First-principles data

Within r2SCAN+SOC, GaInAg$_2$Te$_2$Se$_2$ (C2) (remark: The undoped crystal's own electrons and holes change the coefficient by 10 μV/K or more up to 10¹⁸ per cm³ at 600 K and up to 10¹⁹ at 900 K, and the second set's often at heavier doping and lower temperature too. Those values, of which some even have their sign reversed, hang on the gap, and on giving electrons and holes the same relaxation time. r2SCAN usually makes a gap too narrow. HSE06 gives these bands a gap of 0.99 eV) is found to have an intrinsic S at room temperature along the principal axis with the smallest σ of -734 μV K⁻¹, an intrinsic S at T = 600 K along the principal axis with the smallest σ of -359 μV K⁻¹ and an intrinsic S at T = 900 K along the principal axis with the smallest σ of -241 μV K⁻¹.
post-perovskite PtCaO$_3$ was studied in r2SCAN+SOC, where its intrinsic Seebeck coefficient at 900 K equals -385 μV K⁻¹.
Within r2SCAN+SOC, ZnCdTeSe (Cc) is found to have a thermoelectric power of the undoped crystal along its lowest-resistivity direction at 600 K of -593 μV K⁻¹, a thermoelectric power of the undoped crystal along its lowest-resistivity direction at 900 K of -419 μV K⁻¹, an intrinsic thermopower along the second most conductive direction at 600 K of -754 μV K⁻¹, an intrinsic thermopower along the second most conductive direction at 900 K of -492 μV K⁻¹, an intrinsic S at T = 600 K along the principal axis with the smallest σ of -814 μV K⁻¹ and an intrinsic S at T = 900 K along the principal axis with the smallest σ of -522 μV K⁻¹.
Within HSE06+SOC, RhTeCl (C2/m) is found to have a thermoelectric power of the undoped crystal along its lowest-resistivity direction at 900 K of -557 μV K⁻¹, an intrinsic thermopower along the second most conductive direction at 900 K of -616 μV K⁻¹ and an intrinsic S at T = 900 K along the principal axis with the smallest σ of -304 μV K⁻¹.
Within r2SCAN+SOC, ordered InAs$_{0.75}$P$_{0.25}$ (Pmm2) (remark: The undoped crystal's own electrons and holes change the coefficient by 10 μV/K or more up to 10¹⁸ per cm³ at 600 K and up to 10¹⁹ at 900 K, and the second set's often at heavier doping and lower temperature too. Those values, of which some even have their sign reversed, hang on the gap, and on giving electrons and holes the same relaxation time. r2SCAN usually makes a gap too narrow. HSE06 gives these bands a gap of 0.59 eV) is found to have an intrinsic Seebeck coefficient at 900 K of -129 μV K⁻¹.
Within HSE06+SOC, the calcium copper zinc phosphide Ca$_2$CuZn$_2$P$_3$ (P6$_3$/mmc) is found to have an intrinsic Seebeck coefficient along the a axis at 600 K of 243 μV K⁻¹ and an intrinsic Seebeck coefficient along the a axis at 900 K of 159 μV K⁻¹.
Within r2SCAN+SOC, the copper magnesium indium selenide CuMg$_2$InSe$_4$ (Cm) (remark: The undoped crystal's own electrons and holes change the coefficient by 10 μV/K or more up to 10¹⁸ per cm³ at 300 K, up to 10¹⁹ at 600 K and up to 10²⁰ at 900 K, and the second set's often at heavier doping and lower temperature too. Those values, of which some even have their sign reversed, hang on the gap, and on giving electrons and holes the same relaxation time. r2SCAN usually makes a gap too narrow. HSE06 gives these bands a gap of 1.02 eV) is found to have a thermoelectric power of the undoped crystal along its lowest-resistivity direction at room temperature of -146 μV K⁻¹, a thermoelectric power of the undoped crystal along its lowest-resistivity direction at 600 K of -61 μV K⁻¹, a thermoelectric power of the undoped crystal along its lowest-resistivity direction at 900 K of -45 μV K⁻¹, an intrinsic thermopower along the second most conductive direction at room temperature of -408 μV K⁻¹, an intrinsic thermopower along the second most conductive direction at 600 K of -233 μV K⁻¹ and an intrinsic thermopower along the second most conductive direction at 900 K of -187 μV K⁻¹.
RuGa$_2$ intermetallic (Fddd) was studied in r2SCAN+SOC (remark: The undoped crystal's own electrons and holes change the coefficient by 10 μV/K or more up to 10¹⁹ per cm³ at 600 K and up to 10¹⁹ at 900 K, and the second set's often at heavier doping and lower temperature too. Those values hang on the gap, and on giving electrons and holes the same relaxation time. HSE06 gives these bands a gap of 0.59 eV), where its intrinsic Seebeck coefficient along the a axis at room temperature equals 419 μV K⁻¹, its intrinsic Seebeck coefficient along the a axis at 600 K equals 228 μV K⁻¹, its intrinsic Seebeck coefficient along the a axis at 900 K equals 179 μV K⁻¹, its b-axis Seebeck coefficient α$_b$ (undoped, T = 300 K) equals 294 μV K⁻¹, its b-axis Seebeck coefficient α$_b$ (undoped, T = 600 K) equals 135 μV K⁻¹ and its b-axis Seebeck coefficient α$_b$ (undoped, T = 900 K) equals 110 μV K⁻¹.
Within r2SCAN+SOC, La3NS3 (Pnma) is found to have an intrinsic Seebeck coefficient at 900 K of -756 μV K⁻¹.
Within r2SCAN+SOC, Mo$_2$TeSe$_2$S (P3m1) (remark: The undoped crystal's own electrons and holes change the coefficient by 10 μV/K or more up to 10²⁰ per cm³ at 300 K, up to 10²⁰ at 600 K and up to 10²¹ at 900 K, and the second set's often at heavier doping and lower temperature too. Those values hang on the overlap, and on giving electrons and holes the same relaxation time. r2SCAN can close a real gap. HSE06 gives these bands no gap) is found to have an intrinsic Seebeck coefficient at room temperature of 24 μV K⁻¹, an intrinsic Seebeck coefficient at 600 K of 12 μV K⁻¹ and an intrinsic Seebeck coefficient at 900 K of 2 μV K⁻¹.
HgZnS2 (P-4m2) was studied in HSE06+SOC, where its intrinsic Seebeck coefficient at 900 K equals -553 μV K⁻¹.
Within r2SCAN+SOC, Cu$_2$Y$_2$O$_2$TeSe (P4mm) is found to have an intrinsic Seebeck coefficient at 900 K of -160 μV K⁻¹.
Within r2SCAN+SOC, the thallium scandium sulfide TlScS$_2$ (P6$_3$/mmc) (remark: The undoped crystal's own electrons and holes change the coefficient by 10 μV/K or more up to 10¹⁸ per cm³ at 900 K, and the second set's often at heavier doping and lower temperature too. Those values hang on the gap, and on giving electrons and holes the same relaxation time. r2SCAN usually makes a gap too narrow. HSE06 gives these bands a gap of 1.27 eV) is found to have an intrinsic Seebeck coefficient along the a axis at 600 K of 64 μV K⁻¹, an intrinsic Seebeck coefficient along the a axis at 900 K of 27 μV K⁻¹, a Seebeck coefficient S$_c$ of the undoped material at 600 K of 824 μV K⁻¹ and a Seebeck coefficient S$_c$ of the undoped material at 900 K of 577 μV K⁻¹.
Within r2SCAN+SOC, orthorhombic Bi$_2$Se$_3$ (Pnma) (remark: The undoped crystal's own electrons and holes change the coefficient by 10 μV/K or more up to 10¹⁸ per cm³ at 600 K and up to 10¹⁹ at 900 K, and the second set's often at heavier doping and lower temperature too. Those values, of which some even have their sign reversed, hang on the gap, and on giving electrons and holes the same relaxation time. r2SCAN usually makes a gap too narrow. HSE06 gives these bands a gap of 0.99 eV) is found to have an intrinsic Seebeck coefficient at 600 K of -264 μV K⁻¹ and an intrinsic Seebeck coefficient at 900 K of -181 μV K⁻¹.
Ca3GeO (Pnma) was studied in r2SCAN+SOC (remark: The undoped crystal's own electrons and holes change the coefficient by 10 μV/K or more up to 10¹⁸ per cm³ at 600 K and up to 10¹⁹ at 900 K, and the second set's often at heavier doping and lower temperature too. Those values hang on the gap, and on giving electrons and holes the same relaxation time. r2SCAN usually makes a gap too narrow. HSE06 gives these bands a gap of 0.65 eV), where its Seebeck coefficient S$_c$ of the undoped material at 600 K equals 19 μV K⁻¹ and its Seebeck coefficient S$_c$ of the undoped material at 900 K equals 33 μV K⁻¹.
Within r2SCAN+SOC, beta-Zr$_2$N$_2$S (remark: The undoped crystal's own electrons and holes change the coefficient by 10 μV/K or more up to 10¹⁸ per cm³ at 900 K, and the second set's often at heavier doping and lower temperature too. Those values hang on the gap, and on giving electrons and holes the same relaxation time. r2SCAN usually makes a gap too narrow. HSE06 gives these bands a gap of 1.43 eV) is found to have an intrinsic Seebeck coefficient at 600 K of -109 μV K⁻¹.
Sn$_2$Cd$_2$As$_3$P (C2) was studied in HSE06+SOC, where its intrinsic S at room temperature along the principal axis with the smallest σ equals -686 μV K⁻¹, its intrinsic S at T = 600 K along the principal axis with the smallest σ equals -333 μV K⁻¹ and its intrinsic S at T = 900 K along the principal axis with the smallest σ equals -212 μV K⁻¹.
the yttrium copper hafnium sulfide YCuHfS$_4$ (Imma) was studied in r2SCAN+SOC (remark: The undoped crystal's own electrons and holes change the coefficient by 10 μV/K or more up to 10¹⁹ per cm³ at 600 K and up to 10²⁰ at 900 K, and the second set's often at heavier doping and lower temperature too. Those values, of which some even have their sign reversed, hang on the gap, and on giving electrons and holes the same relaxation time. r2SCAN usually makes a gap too narrow. HSE06 gives these bands a gap of 0.99 eV), where its Seebeck coefficient S$_c$ of the undoped material at room temperature equals -242 μV K⁻¹, its Seebeck coefficient S$_c$ of the undoped material at 600 K equals -109 μV K⁻¹ and its Seebeck coefficient S$_c$ of the undoped material at 900 K equals -61 μV K⁻¹.
Within r2SCAN+SOC, the tantalum nickel selenide Ta$_2$NiSe$_5$ (Cmcm) (remark: The undoped crystal's own electrons and holes change the coefficient by 10 μV/K or more up to 10²⁰ per cm³ at 300 K, up to 10²¹ at 600 K and up to 10²¹ at 900 K, and the second set's often at heavier doping and lower temperature too. Those values, of which some even have their sign reversed, hang on the overlap, and on giving electrons and holes the same relaxation time. r2SCAN can close a real gap) is found to have an intrinsic Seebeck coefficient along the a axis at 600 K of -24 μV K⁻¹, an intrinsic Seebeck coefficient along the a axis at 900 K of -38 μV K⁻¹, a b-axis Seebeck coefficient α$_b$ (undoped, T = 300 K) of -38 μV K⁻¹, a b-axis Seebeck coefficient α$_b$ (undoped, T = 600 K) of -51 μV K⁻¹ and a b-axis Seebeck coefficient α$_b$ (undoped, T = 900 K) of -27 μV K⁻¹.
the zinc tin telluride Zn$_2$SnTe$_4$ (P$\bar{4}$2m) was studied in r2SCAN+SOC (remark: The undoped crystal's own electrons and holes change the coefficient by 10 μV/K or more up to 10¹⁹ per cm³ at 300 K, up to 10²⁰ at 600 K and up to 10²⁰ at 900 K, and the second set's often at heavier doping and lower temperature too. Those values, of which some even have their sign reversed, hang on the gap, and on giving electrons and holes the same relaxation time. r2SCAN usually makes a gap too narrow. HSE06 gives these bands a gap of 0.19 eV), where its intrinsic Seebeck coefficient along the a axis at room temperature equals -75 μV K⁻¹, its intrinsic Seebeck coefficient along the a axis at 600 K equals -66 μV K⁻¹, its intrinsic Seebeck coefficient along the a axis at 900 K equals -59 μV K⁻¹, its Seebeck coefficient S$_c$ of the undoped material at room temperature equals -52 μV K⁻¹, its Seebeck coefficient S$_c$ of the undoped material at 600 K equals -53 μV K⁻¹ and its Seebeck coefficient S$_c$ of the undoped material at 900 K equals -45 μV K⁻¹.
Within r2SCAN+SOC, the magnesium zinc nitride Mg$_2$ZnN$_2$ (I4/mmm) (remark: The undoped crystal's own electrons and holes change the coefficient by 10 μV/K or more up to 10¹⁸ per cm³ at 600 K and up to 10¹⁹ at 900 K, and the second set's often at heavier doping and lower temperature too. Those values, of which some even have their sign reversed, hang on the gap, and on giving electrons and holes the same relaxation time. r2SCAN usually makes a gap too narrow. HSE06 gives these bands a gap of 1.33 eV) is found to have an intrinsic Seebeck coefficient along the a axis at 600 K of -153 μV K⁻¹, an intrinsic Seebeck coefficient along the a axis at 900 K of -95 μV K⁻¹, a Seebeck coefficient S$_c$ of the undoped material at 600 K of -364 μV K⁻¹ and a Seebeck coefficient S$_c$ of the undoped material at 900 K of -246 μV K⁻¹.
Within r2SCAN+SOC, lisiguangite (PtCuBiS$_3$) (remark: The undoped crystal's own electrons and holes change the coefficient by 10 μV/K or more up to 10¹⁹ per cm³ at 600 K and up to 10²⁰ at 900 K, and the second set's often at heavier doping and lower temperature too. Those values, of which some even have their sign reversed, hang on the gap, and on giving electrons and holes the same relaxation time. r2SCAN usually makes a gap too narrow) is found to have an intrinsic Seebeck coefficient at room temperature of -206 μV K⁻¹, an intrinsic Seebeck coefficient at 600 K of -96 μV K⁻¹ and an intrinsic Seebeck coefficient at 900 K of -56 μV K⁻¹.
the yttrium carbide Y$_4$C$_7$ (P2$_1$/c) was studied in r2SCAN+SOC (remark: The undoped crystal's own electrons and holes change the coefficient by 10 μV/K or more up to 10¹⁹ per cm³ at 900 K, and the second set's often at heavier doping and lower temperature too. Those values hang on the gap, and on giving electrons and holes the same relaxation time. r2SCAN usually makes a gap too narrow. HSE06 gives these bands a gap of 1.19 eV), where its thermoelectric power of the undoped crystal along its lowest-resistivity direction at 600 K equals -236 μV K⁻¹, its thermoelectric power of the undoped crystal along its lowest-resistivity direction at 900 K equals -175 μV K⁻¹, its intrinsic thermopower along the second most conductive direction at 600 K equals 307 μV K⁻¹, its intrinsic thermopower along the second most conductive direction at 900 K equals 93 μV K⁻¹ and its intrinsic S at T = 600 K along the principal axis with the smallest σ equals 67 μV K⁻¹.
the lead selenide PbSe$_2$ (Pa$\bar{3}$) was studied in r2SCAN+SOC (remark: The undoped crystal's own electrons and holes change the coefficient by 10 μV/K or more up to 10¹⁸ per cm³ at 300 K, up to 10¹⁹ at 600 K and up to 10¹⁹ at 900 K, and the second set's often at heavier doping and lower temperature too. Those values hang on the gap, and on giving electrons and holes the same relaxation time. r2SCAN usually makes a gap too narrow. HSE06 gives these bands a gap of 0.32 eV), where its intrinsic Seebeck coefficient at room temperature equals -62 μV K⁻¹, its intrinsic Seebeck coefficient at 600 K equals 84 μV K⁻¹ and its intrinsic Seebeck coefficient at 900 K equals 124 μV K⁻¹.
Within HSE06+SOC, the barium zirconium titanium sulfide Ba$_2$ZrTiS$_6$ (R$\bar{3}$m) is found to have an intrinsic Seebeck coefficient at 600 K of -250 μV K⁻¹ and an intrinsic Seebeck coefficient at 900 K of -169 μV K⁻¹.
Within r2SCAN+SOC, ZrSe5 (Cmcm) (remark: The undoped crystal's own electrons and holes change the coefficient by 10 μV/K or more up to 10¹⁸ per cm³ at 300 K, up to 10¹⁹ at 600 K and up to 10²⁰ at 900 K, and the second set's often at heavier doping and lower temperature too. Those values, of which some even have their sign reversed, hang on the gap, and on giving electrons and holes the same relaxation time. r2SCAN usually makes a gap too narrow. HSE06 gives these bands a gap of 0.19 eV) is found to have an intrinsic Seebeck coefficient at room temperature of -23 μV K⁻¹, an intrinsic Seebeck coefficient at 600 K of -30 μV K⁻¹ and an intrinsic Seebeck coefficient at 900 K of -34 μV K⁻¹.
Within r2SCAN+SOC, monoclinic C10H8AgN3O2 (P2/c) (remark: The undoped crystal's own electrons and holes change the coefficient by 10 μV/K or more up to 10¹⁹ per cm³ at 900 K, and the second set's often at heavier doping and lower temperature too. Those values hang on the gap, and on giving electrons and holes the same relaxation time. r2SCAN usually makes a gap too narrow. HSE06 gives these bands a gap of 2.16 eV) is found to have an intrinsic Seebeck coefficient at 600 K of 289 μV K⁻¹.
Within r2SCAN+SOC, the strontium calcium tin sulfide Sr$_3$Ca$_3$SnS$_8$ (R$\bar{3}$m) is found to have an intrinsic Seebeck coefficient at 900 K of -497 μV K⁻¹.
CaCuAs (P63/mmc) was studied in r2SCAN+SOC (remark: The undoped crystal's own electrons and holes change the coefficient by 10 μV/K or more up to 10¹⁹ per cm³ at 300 K, up to 10¹⁹ at 600 K and up to 10²⁰ at 900 K, and the second set's often at heavier doping and lower temperature too. Those values hang on the gap, and on giving electrons and holes the same relaxation time. r2SCAN usually makes a gap too narrow. HSE06 gives these bands a gap of 0.48 eV), where its intrinsic Seebeck coefficient at room temperature equals 71 μV K⁻¹, its intrinsic Seebeck coefficient at 600 K equals 56 μV K⁻¹ and its intrinsic Seebeck coefficient at 900 K equals 47 μV K⁻¹.
In$_3$AsS$_3$ (Cm) was studied in r2SCAN+SOC (remark: The undoped crystal's own electrons and holes change the coefficient by 10 μV/K or more up to 10¹⁹ per cm³ at 900 K, and the second set's often at heavier doping and lower temperature too. Those values hang on the gap, and on giving electrons and holes the same relaxation time. r2SCAN usually makes a gap too narrow. HSE06 gives these bands a gap of 1.25 eV), where its intrinsic Seebeck coefficient at 600 K equals -420 μV K⁻¹ and its intrinsic Seebeck coefficient at 900 K equals -286 μV K⁻¹.
Within HSE06+SOC, SnAu$_2$BaSe$_3$S (P1) is found to have an intrinsic Seebeck coefficient at 900 K of 122 μV K⁻¹.
tungstenite (WS$_2$) (P6$_3$/mmc) was studied in r2SCAN+SOC (remark: The undoped crystal's own electrons and holes change the coefficient by 10 μV/K or more up to 10¹⁸ per cm³ at 900 K, and the second set's often at heavier doping and lower temperature too. Those values hang on the gap, and on giving electrons and holes the same relaxation time. r2SCAN usually makes a gap too narrow. HSE06 gives these bands a gap of 1.51 eV), where its intrinsic Seebeck coefficient along the a axis at 600 K equals -107 μV K⁻¹ and its intrinsic Seebeck coefficient along the a axis at 900 K equals -97 μV K⁻¹.